Computed values

[PBEsol] Co2ZrY (space group P4/mmm, #123) (remark: doubtful; other calculations of this phase find no net moment): magnetic moment = 0.90 μB/formula unit
[r²SCAN] MgBa2F6 (space group I4/mmm, #139): total magnetic moment = 0.00 μB/formula unit
[LDA] Cr2K3P3S12 (space group P21/c, #14) (remark: it relaxed far from the starting structure; in its own antiferromagnetic order): total magnetic moment = 0.00 μB per formula unit
[PBEsol] Sn2Mn2Y (space group I4/mmm, #139) (remark: not the ground state): M_tot per f.u. = 4.59 Bohr magnetons
[r²SCAN] Pd2In (space group I4/mmm): magnetic moment = 0.00 μB/formula unit
[LDA] Ni4CoY2Si3 (space group P-4m2, #115) (remark: another spin order may be lower): net magnetic moment = 1.79 μB per formula unit
[r²SCAN] ZnS (space group Pnma): magnetic moment = 0.00 μB per formula unit
[r2SCAN+rVV10] Tl2TcCl6 (space group P-3m1): total spin moment = 0.00 μB per formula unit
[r²SCAN] TiZrSc3 (space group Amm2, #38): M_tot per f.u. = 0.1 Bohr magnetons
[r²SCAN] Fe2Ca2P2CN (space group Imma, #74) (remark: another spin order may be lower): magnetic moment = 2.86 μB per formula unit
[r²SCAN] silver(II) pyrosulfate (AgS2O7) (space group P-1, #2): total spin moment per formula unit = 0.00 μB
[r²SCAN] Ti2HfScN4 (space group C2/m, #12): magnetic moment = 0.00 μB per formula unit
[HSEsol] HfSrF6 (space group Fm-3m, #225): M_tot per f.u. = 0.00 Bohr magnetons
[MS2] Cu2PtCo (space group Pmmm, #47) (remark: another spin order may be lower): net moment = 2.31 μB/formula unit
[r2SCAN+U] Ni2K5O4F (space group P4/nmm, #129): net moment = 0.00 μB/formula unit
[PBEsol] CrNO4 (space group Cmcm, #63) (remark: another spin order may be lower): total spin moment = 1.00 μB/formula unit